Crystal & Space group & Theory & Result \\
\hline
tetragonal Zr3Pd2In & P4/mmm, tetragonal & DFT (PBEsol) & conventional cell volume 114.3 Å³; number of formula units Z 1 \\
hexagonal BaHSI & P6_3mc, hexagonal & DFT-LDA & unit cell volume (8 atoms) 246.4 Å³ \\
monoclinic K2MnSb2Se6 & C2/m, monoclinic & r2SCAN+rVV10 & volume of the conventional unit cell 629.9 Å³; number of atoms in the cell 22 \\
tetragonal Mo2N (dimolybdenum nitride) & I4_1/amd, tetragonal & PET-OMat-S (machine-learned potential) & unit-cell volume 144.6 Å³; number of formula units Z 4 \\
Ge3N4 & I-43d & PET-OMAD-S (machine-learned potential) & unit cell volume 315.8 Å³; number of atoms in the cell 28; volume per atom 11.28 Å³ \\
Nb6RhPt & Pm-3 & SG4 & unit cell volume (8 atoms) 134.0 Å³ \\
triclinic Ra2NpAmO6 & P-1, triclinic & r2SCAN+U & unit cell volume 175.8 Å³; number of formula units Z 1 \\
zircon-type scandium vanadate & I4_1/amd, tetragonal & MACE-MPA-0 (machine-learned potential) & unit cell volume 294.1 Å³; number of atoms in the cell 24; volume per atom 12.25 Å³ \\
tetragonal Ba3In2Se6 & I4/mmm, tetragonal & vdW-DF-C09 & cell volume 701.0 Å³; number of atoms in the cell 22 \\
BaLaNiSbO6 & Cm & PET-OMat-S (machine-learned potential) & cell volume V 270.5 Å³; number of atoms in the cell 20 \\
tetragonal Co4Ni5 & I4/mmm, tetragonal & DFT (PBEsol) & conventional cell volume (18 atoms) 186.6 Å³ \\
tetragonal Ba2PbInTi2Nb2O12 & P-4m2, tetragonal & r2SCAN meta-GGA & unit cell volume 260.4 Å³; number of formula units Z 1 \\
tetragonal YRh2Ge2 & I4/mmm, tetragonal & PET-MAD-S 1.6 (machine-learned potential) & volume of the unit cell (Z = 2) 173.5 Å³ \\
orthorhombic CdMgSSe & Pmm2, orthorhombic & MACE-MPA-0 (machine-learned potential) & volume of the conventional unit cell 106.7 Å³; number of formula units Z 1 \\
orthorhombic RbAu (rubidium auride) & Cmcm, orthorhombic & DFT (PBEsol) & unit-cell volume 277.8 Å³; number of atoms in the cell 8 \\
orthorhombic Sc3In2N5 & Immm, orthorhombic & DFT (PBEsol) & cell volume V 233.9 Å³; number of formula units Z 2 \\